DFT results

C14 Laves phase NbFe₂ [P6₃/mmc, no. 194] (double counting: fixed, bands: pbesol, kelvin: 600) was studied in PBEsol+DMFT at 600 K with a fixed double counting, where its proportion of states on the magnetic ions at the poorer edge of the DMFT band gap, defined as 0 if the gap is absent or set by a broad band equals 0.00 %.
Li₂FeN₂ [Ibam, no. 72] (double counting: fixed, bands: pbesol, kelvin: 600) was studied in PBEsol+DMFT at 600 K with a fixed double counting, where its proportion of states on the magnetic ions at the poorer edge of the DMFT band gap, defined as 0 if the gap is absent or set by a broad band equals 0.00 %.
Li11Ni13O32 [R32] (double counting: following, bands: r2scan, kelvin: 600) was studied in r2SCAN+DMFT at 600 K, where its proportion of states on the magnetic ions at the poorer edge of the DMFT band gap, defined as 0 if the gap is absent or set by a broad band equals 0.00 %.
Sc₂GaVN₂ [P6₃/mmc, no. 194] (double counting: fixed, bands: r2scan, kelvin: 600) was studied in r2SCAN+DMFT at 600 K with a fixed double counting, where its proportion of states on the magnetic ions at the poorer edge of the DMFT band gap, defined as 0 if the gap is absent or set by a broad band equals 0.00 %.
Within PBEsol+DMFT at 600 K, Li3Fe2O5 [C2/c] is found to have a proportion of states on the magnetic ions at the poorer edge of the DMFT band gap, defined as 0 if the gap is absent or set by a broad band of 0.00 %.
Within PBEsol+DMFT at 600 K with a fixed double counting, Fe6Sn [R-3m] (double counting: fixed, bands: pbesol, kelvin: 600) is found to have a proportion of states on the magnetic ions at the poorer edge of the DMFT band gap, defined as 0 if the gap is absent or set by a broad band of 0.00 % and a mean long-time local moment on iron in dynamical mean-field theory of 1.89 Bohr magnetons.
Within PBEsol+DMFT at 600 K with a fixed double counting, LaNi₅P₃ [Cmcm, no. 63] is found to have a proportion of states on the magnetic ions at the poorer edge of the DMFT band gap, defined as 0 if the gap is absent or set by a broad band of 0.00 %.
Within PBEsol+DMFT at 600 K with a fixed double counting, Dy₂Mo₃Si₄ [P2₁/c, no. 14] (remark: 4f levels left out) is found to have a proportion of states on the magnetic ions at the poorer edge of the DMFT band gap, defined as 0 if the gap is absent or set by a broad band of 0.00 %.
Within PBEsol+DMFT at 600 K with a fixed double counting, Sc₂Ni₁₂P₇ [P6̄, no. 174] is found to have a proportion of states on the magnetic ions at the poorer edge of the DMFT band gap, defined as 0 if the gap is absent or set by a broad band of 0.00 %.
Within PBEsol+DMFT at 600 K with a fixed double counting, Remeika phase Ca₃Rh₄Sn₁₃ is found to have a proportion of states on the magnetic ions at the poorer edge of the DMFT band gap, defined as 0 if the gap is absent or set by a broad band of 0.00 %.
CoNiPd₂ [P6̄m2, no. 187] (double counting: fixed, bands: pbesol, kelvin: 600) was studied in PBEsol+DMFT at 600 K with a fixed double counting, where its proportion of states on the magnetic ions at the poorer edge of the DMFT band gap, defined as 0 if the gap is absent or set by a broad band equals 0.00 % and its mean long-time local moment on cobalt in dynamical mean-field theory equals 1.73 Bohr magnetons.
Within r2SCAN+DMFT at 600 K with a fixed double counting, ZrV₃C [Pnma, no. 62] is found to have a proportion of states on the magnetic ions at the poorer edge of the DMFT band gap, defined as 0 if the gap is absent or set by a broad band of 0.00 %.